Q: What does DFT (r2SCAN) give for ZnAlAsSe (space group R3m)?
A: The unit cell volume (hexagonal axes) is 273.5 Å³ and the number of formula units Z is 3.

Q: What does SevenNet-0 (machine-learned potential) give for TaCuPtPd (space group I-4m2)?
A: The unit cell volume is 120.7 Å³, the number of formula units Z is 2 and the volume per atom is 15.08 Å³.

Q: What does DFT (r2SCAN) give for Li₃Cu₂P₂ (space group P3m1)?
A: The unit cell volume is 104.9 Å³ and the number of formula units Z is 1.

Q: What does DFT (PBEsol) give for In₂ScAlAs₄ (space group R3m)?
A: The unit cell volume (hexagonal axes, Z = 3) is 639.9 Å³.